{"compound": "zinc-blende InP", "space_group": "F-43m", "system": "Sn on In's site next to a vacancy of P", "method": "r²SCAN", "remark": "at or just beyond a band edge in HSE06", "(0/-) CTL above the VBM [eV]": 1.07}